Calculated properties

Task: estimate the r2SCAN meta-GGA result for Sc4P3Te (P63/mmc).
Answer: imaginary part of the dielectric constant due to interband transitions at 3 eV 11 and imaginary part of the dielectric constant due to interband transitions at 5 eV 8.7

Task: estimate the r2SCAN meta-GGA result for Cs2TlMg2F7 (cesium thallium magnesium fluoride) (I4/mmm).
Answer: in-plane (ab) hole effective mass 1.3 m0

Q: What does r2SCAN meta-GGA give for WMo3 (R-3m)?
A: The volume-normalized absorption cross section of a small nanosphere in water (400–700 nm) is 9.1 μm²/μm³ and the volume-normalized absorption cross section of a small nanosphere in water (700–1350 nm) is 4.9 μm²/μm³.

Q: What does r2SCAN+U give for Cu3NiO4 (copper nickel oxide) (C2/m)?
A: The highest magnetic moment on any atom is 0.65 μ_B, the saturation magnetisation μ_0M_s is 0.00 T and the magnetic energy difference ΔE = E_other − EFM (lowest-energy other order) is -39 meV per magnetic atom.

Task: estimate the r2SCAN meta-GGA result for ZrV2B2 (zirconium vanadium boride) (I4/mmm).
Answer: formation energy -0.7 eV per atom

Q: What does r2SCAN meta-GGA give for ThPu2C2 (thorium plutonium carbide) (R-3m)?
A: The volume-normalized absorption cross section of a small nanosphere in water (400–700 nm) is 18 μm²/μm³ and the volume-normalized absorption cross section of a small nanosphere in water (700–1350 nm) is 5.3 μm²/μm³.

Q: What does r2SCAN+rVV10 give for the Fm-3m Li2O(111)/P21 Te2O5(001) interface?
A: The work of separation W_sep is 0.380 J/m^2, the smallest cross-interface atomic separation is 1.99 Å and the interfacial dipole is -1.36 eV.

Task: estimate the mBEEF result for bismuth replacing antimony (4-fold site) in Sr2MnRh4Sb3 (strontium manganese rhodium antimonide) (P-4m2) (with 16.7% bismuth) (remark: not the ground state).
Answer: density of states within about 0.4 eV of the Fermi energy 0.615 states/eV per atom, near-EF spin polarization -3.49 %, total magnetization of the cell 8.718 μ_B and largest local spin magnetic moment μ_spin 4.194 μ_B